First-principles data

SiO2(001) [I-42d] contacted by cubic TiTc(100) / r2SCAN+rVV10 with HSE06 band edges (remark: this method failed a lab check: a barrier's change between two metals on one substrate) / ΦBn 2.43 eV / ΦBp 5.40 eV
film of Mo(110) on YTaO4(010) / r2SCAN+rVV10 with HSE06 band edges / ΦBn 0.858 eV
V3Ir on Ge(001) / r2SCAN with HSE06 band edges (remark: this method failed its lab check) / ΦBn 0.65 eV / ΦBp 0.00 eV
nitrogen replacing silicon at the interface between NiSi(100) and Si(111), 1.3×10¹⁴ per cm² / hybrid DFT (HSE06) (remark: another sort of site lies lower; an idealized interface; the same calculation in r2SCAN failed its lab check) / Schottky barrier height for electrons, φBn 0.42 eV / barrier height for hole injection from the contact 0.73 eV
Si channel with an a-Ba0.8La0.2O1.1 dielectric / r2SCAN with hybrid band edges (remark: a learned potential made the glass; this method failed its lab check) / conduction band offset (CBO, Ba0.8La0.2O1.1 relative to Si) 1.065 eV / valence band offset (VBO, barrier for holes) 2.023 eV
TiSi/Si(001), with In segregated at the interface / r2SCAN with HSE06 band edges (remark: this method failed its lab check) / ΦBn 0.54 eV / ΦBp 0.58 eV
CuZn(110) on LaPO4(001) (monazite structure) / r2SCAN+rVV10 with HSE06 band edges / ΦBn 3.19 eV
rhombohedral CaCO3(10-14) contacted by hexagonal LiPd(10-11) / r2SCAN+rVV10 with HSE06 band edges (remark: this method failed a lab check: a barrier's change between two metals on one substrate) / ΦBn 2.95 eV / ΦBp 4.19 eV
Y in place of Ni at the interface of NiSi2(111) on Si(111), type B, 1.95×10¹⁴ per cm² / hybrid DFT (HSE06) (remark: another sort of site lies lower; a lone dopant may differ; an idealized interface; the same calculation in r2SCAN failed its lab check) / Schottky barrier height for electrons, φBn 0.06 eV / barrier height for hole injection from the contact 1.09 eV
GdSi/Si(110), with H segregated at the interface / r2SCAN with HSE06 band edges (remark: this method failed its lab check; 4f levels left out) / ΦBn 0.48 eV / ΦBp 0.64 eV
film of CuZn(110) on ZnO(10−10) / r2SCAN+rVV10 with HSE06 band edges / ΦBn 0.32 eV
trigonal CaO2H2(0001) contacted by monoclinic NbAs2(001), fit 2 / r2SCAN+rVV10 with HSE06 band edges (remark: this method failed a lab check: a barrier's change between two metals on one substrate) / ΦBn 1.32 eV / ΦBp 4.83 eV
TaMoN/Si(110) / r2SCAN with HSE06 band edges (remark: this method failed its lab check) / ΦBn 0.49 eV / ΦBp 0.62 eV
cubic CuBr(110) contacted by cubic TiW(110) [bcc (110)] / r2SCAN+rVV10 with HSE06 band edges (remark: this method failed a lab check: a barrier's change between two metals on one substrate) / ΦBn 1.19 eV / ΦBp 0.99 eV
Se substituting for Si at the Al(001)/Si(001) interface, 1.69×10¹⁴ per cm² / hybrid DFT (HSE06) (remark: an idealized interface; the same calculation in r2SCAN failed its lab check) / Schottky barrier height for electrons, φBn 0.42 eV / barrier height for hole injection from the contact 0.73 eV
1L-WSe2 channel with an a-Ta0.8La0.2O1.97N0.22 dielectric / r2SCAN with hybrid band edges (remark: a learned potential made the glass; this method failed its lab check) / conduction band offset (CBO, Ta0.8La0.2O1.97N0.22 relative to WSe2) 0.647 eV / valence band offset (VBO, barrier for holes) 2.483 eV
film of Ni(111) on Y2Si2O7(111) / r2SCAN+rVV10 with HSE06 band edges / ΦBn 2.52 eV
orthorhombic Zn2PN3(100) contacted by cubic YPt2(110) / r2SCAN+rVV10 with HSE06 band edges (remark: this method failed a lab check: a barrier's change between two metals on one substrate) / ΦBn 2.29 eV / ΦBp 1.92 eV
1L-MoSe2 supported on Re(10-10) / r2SCAN+rVV10 with HSE06 band edges (remark: this method failed a lab check: a barrier's change between two contacts, against spectra) / ΦBn 0.727 eV / ΦBp 1.078 eV
Fm-3m Pd(111) on C2/m MgMoO4(110) / r2SCAN+rVV10 with HSE06 band edges (remark: this method failed a lab check: a barrier's change between two metals on one substrate) / ΦBn 1.61 eV / ΦBp 3.51 eV
film of V(110) on MgAl2O4(001) / r2SCAN+rVV10 with HSE06 band edges / ΦBn 2.18 eV
4H-SiC channel with an a-Hf0.8Ti0.2O2 dielectric / r2SCAN with hybrid band edges (remark: a learned potential made the glass; this method failed a lab check: barrier for electrons) / conduction band offset (CBO, Hf0.8Ti0.2O2 relative to 4H-SiC) 0.417 eV
CuZn/AlN(0001) / r2SCAN with HSE06 band edges (remark: this method failed its lab check) / ΦBn 2.21 eV / ΦBp 3.40 eV
BaSi/4H-SiC(000-1) / r2SCAN with HSE06 band edges (remark: this method failed its lab check) / ΦBn 1.92 eV / ΦBp 1.21 eV
film of Os(0001) on PbF2(110) / r2SCAN+rVV10 with HSE06 band edges / ΦBn 2.25 eV
InBi/H-terminated diamond(110) / r2SCAN with HSE06 band edges (remark: this method failed its lab check) / ΦBn 4.89 eV / ΦBp 0.41 eV
V3Si/In2AsP(001) / r2SCAN with HSE06 band edges (remark: this method failed a lab check: a barrier's change between two contacts on one III–V crystal; this method failed a lab check: a barrier's change between two nitrides or other such compounds on Si or Ge) / ΦBn -0.0557 eV / ΦBp 0.806 eV
hexagonal BaAl2O4(0001) contacted by cubic TiW(111) [bcc (111)] / r2SCAN+rVV10 with HSE06 band edges (remark: this method failed a lab check: a barrier's change between two metals on one substrate) / ΦBn 0.81 eV / ΦBp 4.83 eV
Y2C/4H-SiC(000-1) / r2SCAN with HSE06 band edges (remark: this method failed its lab check) / ΦBn 2.48 eV / ΦBp 0.66 eV
V3Si/Si(111), with Ga segregated at the interface / r2SCAN with HSE06 band edges (remark: this method failed its lab check) / ΦBn 0.47 eV / ΦBp 0.65 eV
MgEr on ZnO(10-10) / r2SCAN with HSE06 band edges (remark: this method failed its lab check; 4f levels left out) / ΦBn -0.39 eV / ΦBp 2.89 eV
NiSb/AlGaN2(000-1) / r2SCAN with HSE06 band edges (remark: this method failed its lab check) / ΦBn 1.91 eV / ΦBp 2.28 eV